DFT results

Compound  Symmetry  Method  Result
LaMg6Cu2  P4/mmm  r²SCAN  lanthanum 5d density of states at the Fermi energy per eV per lanthanum atom 1.45; lanthanum 4f density of states at the Fermi energy per eV per lanthanum atom 0.11; copper 3d density of states at the Fermi energy per eV per copper atom 0.10
BaCu2Si3  Cmcm, no. 63  r²SCAN  barium 5d density of states at the Fermi energy per eV per barium atom 0.26; copper 3d density of states at the Fermi energy per eV per copper atom 0.14; silicon 3p density of states at the Fermi energy per eV per silicon atom 0.44
La3Ir2In3  C2/m, no. 12  r²SCAN  lanthanum 5d density of states at the Fermi energy per eV per lanthanum atom 0.43; lanthanum 4f density of states at the Fermi energy per eV per lanthanum atom 0.074; iridium 5d density of states at the Fermi energy per eV per iridium atom 0.27; indium 5s density of states at the Fermi energy per eV per indium atom 0.036; indium 5p density of states at the Fermi energy per eV per indium atom 0.40
RbCuCoSe3  P21/m  r²SCAN  copper 3d density of states at the Fermi energy per eV per copper atom 0.50; cobalt 3d density of states at the Fermi energy per eV per cobalt atom 0.79; selenium 4p density of states at the Fermi energy per eV per selenium atom 0.54